First-principles data

r2SCAN+rVV10 with HSE06 band edges run on LaZn5(0001)/cubic HfO2(111) (remark: this method failed a lab check: a barrier's change between two metals on one substrate) finished: barrier height Φ_Bn = 1.03 eV, barrier height Φ_Bp = 4.40 eV
DFT (r2SCAN) run on Ca5Mg [P4/mmm, tetragonal] finished: mean atomic volume = 39.3 Å^3/atom
DFT (r2SCAN) run on As4HfNi2Pd2TiZr [Pm, monoclinic] finished: elastic modulus c44 = 70.3 GPa, elastic modulus c55 = 47.4 GPa, elastic modulus c66 = 72.2 GPa, elastic modulus c15 = 4.7 GPa, elastic modulus c25 = 0.5 GPa, elastic modulus c35 = 4.5 GPa
DFT (r2SCAN) run on Si4Ti5 [Pnma, orthorhombic], neutral Va(Ti), 8d site (0.16, 0.63, 0.83), Ti-rich conditions finished: unrelaxed defect formation energy = 3.36 eV, ΔM_tot = 0.0 Bohr magnetons
DFT (r2SCAN) run on AuNi2Zn8 [C2/m, monoclinic] finished: electron occupation of the 3d subshell per nickel atom = 9.1, band center ε_3d − E_F of occupied Ni states = -1.85 eV, electron occupation of the 5d subshell per gold atom = 9.8, band center ε_5d − E_F of occupied Au states = -5.55 eV, electron occupation of the 3d subshell per zinc atom = 10, band center ε_3d − E_F of occupied Zn states = -7.85 eV
DFT (r2SCAN) run on CoPt8V2 [C2/m, monoclinic] finished: orbital-resolved DOS at E_F for V 3d (eV⁻¹ per V atom) = 1.23, orbital-resolved DOS at E_F for Co 3d (eV⁻¹ per Co atom) = 1.12, orbital-resolved DOS at E_F for Pt 5d (eV⁻¹ per Pt atom) = 0.52
DFT (r2SCAN) run on Cu2NbNi5 [I4/mmm, tetragonal] finished: imaginary part of the interband dielectric function at 3 eV = 18, imaginary part of the interband dielectric function at 5 eV = 7.1
DFT (r2SCAN) run on AlP(001) covered by Ba finished: interface energy E_int = -1.10 J m-2